DFT results

## orthorhombic Sr2ZnNpS5 (Cmc2_1)
r2SCAN results
magnetic moment per atom: 0.0 μB/atom